First-principles data

orthorhombic Mo2FeCoIr4 (Pmmm, #47), superlattice with 2/2 periodicity; WC; density of states within about 0.4 eV of the Fermi energy: 0.886 states/eV per atom
monoclinic ordered NaLiMg0.5Zn0.5Te2 (Cm, #8), +3.6% [010] uniaxial strain; HSE06; theoretical band gap: 1.9 eV
CoIn (P6/mmm); r2SCAN; (ρλ)_max (worst transport axis): 21.5 ×10⁻¹⁶ Ω m²; charge-current spin polarization Pj: 48 %
trigonal Y8Al3N6 (P-3m1, #164); r2SCAN; rigidity modulus: 89 GPa; Young's modulus: 216 GPa
tetragonal Mn2Ga3 (I4/mmm, #139); r2SCAN; ΔEf: -0.1 eV/atom
triclinic CH7F5N6O2S (P-1, #2), at 2 gigapascals; HSE06+D3(BJ); CBM effective mass: 6.77 m0
hexagonal MgRh6GeAs3 (P-6m2, #187); r2SCAN; Vzz(Mg): 0.05 ×10²¹ V/m²; asymmetry parameter η of the Mg EFG tensor: 0.00; absolute value of eQV_zz/h at the magnesium nucleus: 0.219 MHz; highest pure quadrupole resonance frequency of magnesium: 0.066 MHz; Vzz(Ge): -0.49 ×10²¹ V/m²; asymmetry parameter η of the Ge EFG tensor: 0.00
orthorhombic Hf2N2S (Immm, #71); HSE06+BSE; Eb (lowest direct exciton): 0.240 eV; lowest bright exciton energy: 2.937 eV; RI at 589 nm (incl. excitons): 2.857